First-principles data

r2SCAN meta-GGA run on In2Sc in Cmmm finished: average formation energy E_f for a vacancy set = 0.81 eV
r2SCAN meta-GGA run on GaRh2Zn in P4/mmm finished: average formation energy E_f for a vacancy set = 1.55 eV
r2SCAN meta-GGA run on KRh4Ge6 in I-42m finished: average formation energy E_f for a vacancy set = 1.44 eV
r2SCAN meta-GGA run on AlErZn in P6_3mc finished: average formation energy E_f for a vacancy set = 2.33 eV
r2SCAN meta-GGA run on V3Mn4Al in Im-3m finished: average formation energy E_f for a vacancy set = 2.46 eV
r2SCAN meta-GGA run on Ni2ScSi2 in I4/mmm finished: average formation energy E_f for a vacancy set = 1.78 eV